r2SCAN+rVV10 run on InScSe3 (space group Cmc2_1) finished: magnetic moment per formula unit = 0.00 μB
r2SCAN+U run on TiGaScO5 (space group P2_1/c) finished: magnetic moment per formula unit = 0.00 μB
PBE run on MgTiF6 (space group Fm-3m) finished: magnetic moment per formula unit = 0.00 μB
r2SCAN+rVV10 run on lithium metaborate (space group I-42m) finished: magnetic moment per formula unit = 0.00 μB
r2SCAN+U run on Eu2CrO3 (space group Immm) finished: magnetic moment per formula unit = 0.00 μB
LAK run on Mg3Li2Si2 (space group R3m) finished: magnetic moment per formula unit = 0.00 μB
r2SCAN+rVV10 run on Ga4GeS4 (space group I-4) finished: magnetic moment per formula unit = 0.00 μB
r2SCAN run on Zr4ScN (space group C2/c) finished: magnetic moment per formula unit = 0.00 μB
r2SCAN run on MgSb (space group P63/mmc) finished: magnetic moment per formula unit = 0.00 μB
r2SCAN+rVV10 run on InCu2Mn (space group Fm-3m) finished: magnetic moment per formula unit = 3.97 μB
r2SCAN+U run on Co2Si5O12 (space group P222) finished: magnetic moment per formula unit = 0.00 μB
HSE06 run on GaAlNi8Fe6 (space group Cmmm) (remark: doubtful: the cells may be in different spin or electronic states, so their differences needn't come from the stated change; another spin order may be lower) finished: magnetic moment per formula unit = 22.37 μB
r2SCAN+rVV10 run on Sn5Ag3P6 (space group I-43m) finished: magnetic moment per formula unit = 0.00 μB
r2SCAN run on AlCuMg (space group Imma) finished: magnetic moment per formula unit = 0.00 μB
r2SCAN run on AlCoNi2 (space group F-43m) finished: magnetic moment per formula unit = 2.47 μB
r2SCAN+rVV10 run on AuAg2MnS4 (space group I-42m) (remark: another spin order may be lower) finished: magnetic moment per formula unit = 2.13 μB
RPBE run on GaAlCo2Ag2O6 (space group Pmm2) (remark: not the ground state) finished: magnetic moment per formula unit = 6.10 μB
r2SCAN run on MoK4CO6 (space group C2) (remark: another spin order may be lower) finished: magnetic moment per formula unit = 2.00 μB
r2SCAN+rVV10 run on Bi3SbI2Br2 (space group Cm) finished: magnetic moment per formula unit = 0.00 μB
r2SCAN run on Pd29NiCs2S4 (space group P1) (remark: the magnetic order is undecided) finished: magnetic moment per formula unit = 6.38 μB
r2SCAN run on ZnNpF6·3H2O (space group C2/c) finished: magnetic moment per formula unit = 0.00 μB
LDA run on Ni8P (space group Cmmm) (remark: the magnetic order is undecided) finished: magnetic moment per formula unit = 2.09 μB
B3PW91 run on CuP2CrSe6 (space group C2) finished: magnetic moment per formula unit = 3.0 μB
LDA run on Bi3Te4 (space group R-3m) finished: magnetic moment per formula unit = 0.00 μB